Calculated properties

Within B3LYP, Ti₉Sn₄O₂₆ in I4₁/amd, No. 141 is found to have a cell volume V of 1923 Å³ and a number of formula units Z of 4.
chalcopyrite lithium selenoindate in I4̄2d, No. 122 was studied in r2SCAN, where its unit cell volume equals 421.6 Å³, its number of atoms in the cell equals 16 and its volume per atom equals 26.35 Å³.
Ni5Cu3 in Cmmm was studied in r2SCAN, where its volume of the unit cell equals 173.0 Å³ and its number of formula units Z equals 2.
K₂Li₄AsSb in Pmm2, No. 25 was studied in r2SCAN, where its unit-cell volume equals 203.6 Å³ and its number of formula units Z equals 1.
FeTa₂S₆ in P3̄1m, No. 162 was studied in r2SCAN, where its volume of the conventional unit cell equals 186.8 Å³ and its number of atoms in the cell equals 9.
Within r2SCAN, CuGa₃P₂S₂ in Pm, No. 6 is found to have a unit cell volume of 156.2 Å³ and a number of formula units Z of 1.
Within HISS, TaPt₃ in Fm3̄m, No. 225 is found to have a unit-cell volume of 251.1 Å³ and a number of atoms in the cell of 16.
Within r2SCAN, D022 NbAl3 in I4/mmm is found to have a unit-cell volume (8 atoms) of 126.2 Å³.
Within r2SCAN, CaMg₄In₂ in P4₂/mnm, No. 136 is found to have a unit cell volume (Z = 2) of 352.1 Å³ and a volume per atom of 25.15 Å³.
Ge₃C₂ in Imm2, No. 44 was studied in r2SCAN, where its unit-cell volume (Z = 4) equals 274.1 Å³.
Y₅Ni₂Au₃Pb₅ in Imm2, No. 44 was studied in r2SCAN, where its unit-cell volume (Z = 2) equals 742.8 Å³.
Within rigid-ion Morse (force field), LiNbO3-type magnesium metasilicate is found to have a volume of the conventional unit cell (hexagonal axes, Z = 6) of 266.9 Å³.
Within r2SCAN, Nb₂PtAu in I4/mmm, No. 139 is found to have a unit cell volume of 133.7 Å³ and a number of atoms in the cell of 8.
Within r2SCAN, NbPO₅ (niobyl phosphate) in C2/c, No. 15 is found to have a cell volume of 355.5 Å³ and a number of formula units Z of 4.
HfCo₂B₂ in I4/mmm, No. 139 was studied in r2SCAN, where its unit cell volume equals 100.0 Å³, its number of atoms in the cell equals 10 and its volume per atom equals 10.00 Å³.
Pb₂HfNbO₆ in Fm3̄m, No. 225 was studied in MACE-MPA-0 (machine-learned potential), where its unit cell volume (Z = 4) equals 564.8 Å³.
Within HSE06, Sc₂GeTe in R3m, No. 160 is found to have a unit cell volume (hexagonal axes, Z = 3) of 282.5 Å³ and a volume per atom of 23.55 Å³.
MgS in P63mc was studied in r2SCAN, where its conventional cell volume equals 180.6 Å³ and its number of atoms in the cell equals 8.
TiNb₂WO₈ in C2/m, No. 12 was studied in optB86b-vdW, where its unit cell volume equals 273.1 Å³ and its number of formula units Z equals 2.
Ta2SnTiO8 in I-42m was studied in MACE-MPA-0+D3(BJ) (machine-learned potential), where its unit-cell volume (Z = 2) equals 281.6 Å³ and its volume per atom equals 11.73 Å³.
FeIrNi₆ in P4/mmm, No. 123 was studied in r2SCAN (remark: doubtful), where its unit-cell volume equals 90.49 Å³ and its number of formula units Z equals 1.
Within r2SCAN, Hg2AlGa3Se4Te4 in C2 is found to have a unit cell volume of 827.9 Å³ and a number of atoms in the cell of 28.
Within HSE06+D3, Ca(H₂PO₄)₂·H₂O in P1̄, No. 2 is found to have a conventional cell volume (Z = 2) of 367.9 Å³.
Within r2SCAN, Zn₂(NH₂)N in C2, No. 5 is found to have a cell volume (Z = 2) of 129.1 Å³.